DFT results

Task: estimate the r²SCAN result for MgIrB4 in Pbam.
Answer: unit cell volume (Z = 4) 227.5 Å³ and volume per atom 9.480 Å³